DFT results

HSE06 run on BaMg2Bi2 (space group P-3m1, trigonal) finished: unit cell volume (Z = 1) = 170.9 Å³